Compound, Symmetry, Case, Functional, Remark, Result
Hf₇CeO₁₆, "P1̄, #2", -, r2SCAN, -, average net Bader charge per Ce atom 2.41 e; average net Bader charge per Hf atom 2.73 e; average net Bader charge per O atom -1.34 e
Ir₆MgSi₄, "P6̄m2, #187", -, r2SCAN, -, electric field gradient Vzz at Mg -0.71 ×10²¹ V/m²; electric field gradient asymmetry η at the magnesium nucleus 0.00; Mg quadrupolar coupling magnitude 3.41 MHz; highest ν_NQR(Mg) 1.02 MHz
Ge (001) with a Ga overlayer, -, -, r2SCAN, -, interfacial energy per unit area (γ_int) 0.73 J m-2
CoScBC, "P4/nmm, #129", -, r2SCAN, -, magnetization M 0.00 μ_B/atom
AlGaZn₃O₆, "R3m, #160", -, HSE06, -, mean atomic volume 10.9 Å³ per atom
CsK2As, Fm-3m, -, r2SCAN, without LO-TO splitting, top zone-centre optical mode 118 cm-1
Zr2VRe, R-3m, -, v2-sregTM, -, D(E) averaged from about 0.4 eV below to about 0.4 eV above EF 0.779 states/eV per atom; maximum local spin moment 2.047 μ_B
AgKTeS₃, "P2₁/c, #14", (111) surface, "HSE06, as a correction to r2SCAN+rVV10", -, HSE06 E_vac − E_VBM at the most stable surface 5.65 eV; surface electron affinity χ calculated with HSE06 2.93 eV
Sn₂Cu₂Ni₃Co, "Fmmm, #69", at 6 GPa, SevenNet-0 (machine-learned potential), without LO-TO splitting, top zone-centre optical mode 268 cm-1
Y₃Si₆N₁₁, "P4bm, #100", -, r2SCAN+rVV10, -, mean atomic volume 11.8 Å³ per atom
RuAuF₆, "C2/m, #12", -, r2SCAN+rVV10, -, average spin moment per Ru atom including induced moments 3 μ_B
MgCd2HgTe4, P3m1, -, PET-OMat-S (machine-learned potential), -, formation energy from the elements -0.49 eV per atom
NiCr₃V₄, "Pmmm, #47", -, r2SCAN, -, V–Cr nearest-neighbor distance 2.51 Å; V–Ni nearest-neighbor distance 2.53 Å
InBiS₃, "P2₁/m, #11", "vacant S site, site 2e at 0.75 0.25 0.48", r2SCAN+rVV10 with HSE06 band edges, further charges may be stable, zero-phonon line for electron capture in charge state +1 1.15 eV; relaxation energy for electron capture in charge state +1 0.50 eV; average phonon energy for electron capture in charge state +1 21 meV; lower bound on the HR factor for electron capture at charge +1 24.0; classical CC-diagram barrier to nonradiative electron trapping by a defect of charge +1 0.22 eV; peak photon energy emitted if electron capture by the +1 charge state is radiative 0.65 eV
NbCrN, "P4/nmm, #129", -, r2SCAN, -, largest local spin moment inside an integration sphere 1.33 μ_B
Mo6SbS8, R-3, -, r2SCAN, -, calculated band-gap energy 0.00 eV
Mn₂SrCl₆, "P3̄1m, #162", -, r2SCAN+U+rVV10, -, hole effective mass mh* in the (001) plane 2.5 m0
AuCaAs, "P6̄m2, #187", +1.5% uniaxial strain along [1-100], optPBE-vdW, -, D(E) averaged from about 0.2 eV below to about 0.2 eV above EF 0.263 states/eV per atom; average Fermi velocity 3.870 10⁵ m/s; E_strain 1.141 meV per atom; uniaxial normal stress (compression negative) 0.982 GPa
Fe₈La₄Ca₃Ba₉O₃₀, "P1, #1", -, r2SCAN+U, -, mean atomic volume 15.3 Å³ per atom
PdSiS2Se, C2/m, -, HSE06, -, calculated largest eigenvalue gap in the neighborhood of the Fermi level 2.183 eV; calculated gap between the highest occupied and lowest unoccupied levels 2.183 eV
SmKCs₂Cl₆, "Fm3̄m, #225", mobile electrons, HSE06, -, 900 K Seebeck coefficient when doped to 1e+18 carriers per cubic centimeter -786 uV/K; 900 K Seebeck coefficient when doped to 1e+19 carriers per cubic centimeter -587 uV/K; 900 K Seebeck coefficient when doped to 1e+20 carriers per cubic centimeter -389 uV/K; 900 K Seebeck coefficient when doped to 1e+21 carriers per cubic centimeter -194 uV/K
Ga₅Si, "C2/m, #12", -, r2SCAN, -, mean atomic volume 18.9 Å³ per atom
Si₂CGe, "I4̄2d, #122", -, TASK, -, calculated min. direct gap 0.908 eV
Au₂Pd₃Ti₃, "P4/mmm, #123", -, r2SCAN, -, logarithmic volume derivative of the magnetic moment 2.37; bulk modulus (K) 171 GPa